Calculated properties

Q: What does DFT (r2SCAN) give for Ca2PdZn (P21/m)?
A: The volume-normalised absorption cross-section of a small spherical particle in water over 400–700 nm is 38 μm²/μm³ and the volume-normalised absorption cross-section of a small spherical particle in water over 700–1350 nm is 6.6 μm²/μm³.